DFT results

- Si<sub>3</sub>As<sub>2</sub>Se<sub>3</sub> (C2): r2SCAN+rVV10 cell volume (Z = 2) 375.4 Å³, volume per atom 23.46 Å³
- RbNaSe (P4/nmm): r2SCAN+D4 cell volume (Z = 2) 184.5 Å³
- C<sub>15</sub>H<sub>16</sub>N<sub>2</sub>O<sub>3</sub>S (P-1): r2SCAN+rVV10 cell volume (74 atoms) 699.3 Å³
- SrPdIn<sub>4</sub> (Cmcm): r²SCAN cell volume 592.6 Å³, number of formula units Z 4
- As<sub>2</sub>S<sub>7</sub> (P-1): PET-OMAD-S+D3(BJ) (machine-learned potential) cell volume (18 atoms) 365.8 Å³
- rock-salt HfN (Fm-3m): MS2 cell volume (8 atoms) 90.80 Å³
- Ba2In2P2O (I4/mmm): GGA-PBEsol cell volume 340.6 Å³, number of atoms in the cell 14, volume per atom 24.33 Å³
- BaSrGa<sub>2</sub>Si<sub>2</sub> (P4mm): r²SCAN cell volume (6 atoms) 158.8 Å³, volume per atom 26.46 Å³
- Be5Ti (P6/mmm): r²SCAN cell volume 56.34 Å³, number of formula units Z 1, volume per atom 9.390 Å³
- SrTbAl4 (R-3m): BEEF-vdW cell volume (hexagonal axes, Z = 6) 781.6 Å³
- AcRhGe (P4/nmm): r²SCAN cell volume (6 atoms) 152.3 Å³
- HfSi<sub>2</sub>C<sub>3</sub> (P3m1): LDA cell volume 141.7 Å³, number of atoms in the cell 12
- BiSb (R3m): r2SCAN+rVV10 cell volume (hexagonal axes, 6 atoms) 199.1 Å³, volume per atom 33.18 Å³
- FeCoAl<sub>2</sub> (Fm-3m): GGA-PBE cell volume 187.0 Å³, number of atoms in the cell 16
- Cs<sub>3</sub>PuCl<sub>7</sub> (Cm): r2SCAN+U cell volume (22 atoms) 834.7 Å³
- C<sub>18</sub>H<sub>14</sub>Cl<sub>4</sub>N<sub>2</sub>O<sub>6</sub> (P-1): r2SCAN+rVV10 cell volume (44 atoms) 473.9 Å³, volume per atom 10.77 Å³